Simulation summary

GGA-PBE run on B2 RuTi (Pm-3m) finished: cell volume (Z = 1) = 29.26 Å³, volume per atom = 14.63 Å³
r²SCAN run on Bi2SiO5 (Cmc21) finished: cell volume (32 atoms) = 447.0 Å³, volume per atom = 13.97 Å³
LDA run on calcium zinc selenide CaZn4Se5 (I-4m2) finished: cell volume = 473.0 Å³, number of formula units Z = 2, volume per atom = 23.65 Å³
rigid-ion Morse (force field) run on strontium aluminum tin oxide SrAl2SnO6 (R32) finished: cell volume (hexagonal axes, Z = 3) = 315.4 Å³